compound, symmetry, system, functional, remark, result
LaPdAl, Pnma, on the lattice of GdPdAl, PBEsol+DMFT, -, Sommerfeld coefficient γ 2.802 mJ/(mol K²)
WCrB, "Pmma, no. 51", -, r²SCAN, -, E above hull 29 meV/atom; cohesive energy (E_coh) 6.16 eV/atom; DOS at E_F 0.39 per eV per atom; unrenormalised electronic heat capacity coefficient 2.79 mJ/(mol K²); density ρ 12.75 g/cm³; formation energy with SOC -0.266 eV/atom
Y6Te5S, C2/m, -, r²SCAN+rVV10, -, E above hull 21 meV/atom; cohesive energy (E_coh) 5.16 eV/atom; DOS at E_F 0.17 per eV per atom; unrenormalised electronic heat capacity coefficient 4.9 mJ/(mol K²); density ρ 6.00 g/cm³; formation energy with SOC -1.684 eV/atom
Bi₂GeO₅, "Cmc2₁, no. 36", -, r²SCAN, -, 50 K vibrational entropy 24.8 J/(mol K); 100 K vibrational entropy 67.2 J/(mol K); 200 K vibrational entropy 142.4 J/(mol K); 298 K vibrational entropy 200.8 J/(mol K); 600 K vibrational entropy 323.2 J/(mol K); 1000 K vibrational entropy 420.8 J/(mol K)
La₂SbO₂, "I4/mmm, no. 139", -, r²SCAN, -, E above hull 17 meV/atom; cohesive energy (E_coh) 6.17 eV/atom; DOS at E_F 0.17 per eV per atom; unrenormalised electronic heat capacity coefficient 2.00 mJ/(mol K²); density ρ 6.21 g/cm³; formation energy with SOC -2.959 eV/atom
a-Hf₀.₅₄Sc₀.₄₆O₀.₇₀₈N₀.₇₀₈, -, -, r²SCAN+rVV10, a learned potential made the glass, phonon contribution to the entropy at room temperature 2.35 k_B per atom; E_ZPE 68.0 meV/atom
HfPd₂Au₄, "C2/m, no. 12", -, r²SCAN, -, E above hull 71 meV/atom; cohesive energy (E_coh) 4.42 eV/atom; DOS at E_F 0.21 per eV per atom; unrenormalised electronic heat capacity coefficient 3.50 mJ/(mol K²); density ρ 15.39 g/cm³; formation energy with SOC -0.398 eV/atom
Y4Ga2Te, I-42d, -, r²SCAN, -, E above hull 58 meV/atom; cohesive energy (E_coh) 4.37 eV/atom; DOS at E_F 0.18 per eV per atom; unrenormalised electronic heat capacity coefficient 2.94 mJ/(mol K²); density ρ 5.61 g/cm³; formation energy with SOC -0.876 eV/atom